Simulation summary

Crystal, Symmetry, System, Method, Remark, Result
ZrOsSb, F-43m, -, "Meep, on r2SCAN", -, wire-grid extinction ratio at 365 nm 41.0 dB; wire-grid transmittance at 365 nm 61 %
YFe4Ge2, Pnnm, -, "Meep, on r2SCAN", -, wire-grid extinction ratio at 365 nm 23.2 dB; wire-grid transmittance at 365 nm 65 %
Ag2Mo3O9, P-3m1, -, "Meep, on r2SCAN", -, wire-grid extinction ratio at 365 nm 14.2 dB; wire-grid transmittance at 365 nm 72 %
CoBe4Al, F-43m, -, "Meep, on r2SCAN with the gap of HSE06", -, wire-grid extinction ratio at 365 nm 51.8 dB; wire-grid transmittance at 365 nm 59 %
AgSi2P3, Cmc21, -, "Meep, on r2SCAN with the gap of HSE06", -, wire-grid extinction ratio at 365 nm 32.9 dB; wire-grid transmittance at 365 nm 59 %
LiTi4N5, C2/m, -, "Meep, on r2SCAN", -, wire-grid extinction ratio at 365 nm 20.2 dB; wire-grid transmittance at 365 nm 69 %
CuMgSe3, C2/c, -, "Meep, on r2SCAN", -, wire-grid extinction ratio at 365 nm 11.4 dB; wire-grid transmittance at 365 nm 73 %
SrZn2Ge2, I4/mmm, -, "Meep, on r2SCAN", -, wire-grid extinction ratio at 365 nm 33.6 dB; wire-grid transmittance at 365 nm 67 %
Na3WO3F3, R3, -, "Meep, on r2SCAN with the gap of HSE06", -, wire-grid extinction ratio at 365 nm 0.0 dB; wire-grid transmittance at 365 nm 96 %
GaAlSb2, P-4m2, "gap: HSE06, wavelength: 365, period: 100, width: 30, height: 150", an index that was given by hand, with an index that was given by hand, wire-grid extinction ratio at 365 nm 53.1 dB; wire-grid transmittance at 365 nm 59 %; film's refractive index n at 365 nm 3.84; film's extinction coefficient k at 365 nm 2.60
MnPt8, I4/mmm, -, "Meep, on r2SCAN", -, wire-grid extinction ratio at 365 nm 29.5 dB; wire-grid transmittance at 365 nm 70 %
La4PdCu3, Pmm2, "gap: HSE06, wavelength: 365, period: 100, width: 30, height: 150", "Meep, on PBEsol", -, wire-grid extinction ratio at 365 nm 24.7 dB; wire-grid transmittance at 365 nm 65 %
HfRuTe, F-43m, -, "Meep, on r2SCAN with the gap of HSE06", -, wire-grid extinction ratio at 365 nm 48.9 dB; wire-grid transmittance at 365 nm 51 %